First-principles data

| formula | space group | method | result |
|---|---|---|---|
| OsMoB<sub>4</sub> | Pmm2 | r2SCAN | volume of the unit cell (6 atoms) 55.38 Å³ |
| Bi<sub>2</sub>In | P6/mmm | PET-OMAD-S (machine-learned potential) | unit cell volume (Z = 1) 89.68 Å³ |